First-principles data

| Compound | Space group | System | Theory | Result |
|---|---|---|---|---|
| KHg(SCN)3 | P21/m | - | r2SCAN meta-GGA | electric field gradient Vzz at K -1.26 ×10²¹ V/m²; EFG asymmetry parameter η at the K site 0.45; K quadrupolar coupling constant CQ (absolute value) 1.83 MHz; maximum potassium nuclear quadrupole resonance (NQR) frequency 0.946 MHz |
| PbPdF4 | I4/mcm | electrons | HSE06 + SOC | thermopower S with 1e+18 carriers/cm³ at 300 K -500 uV/K; thermopower S with 1e+19 carriers/cm³ at 300 K -305 uV/K; thermopower S with 1e+20 carriers/cm³ at 300 K -130 uV/K; thermopower S with 1e+21 carriers/cm³ at 300 K -47 uV/K |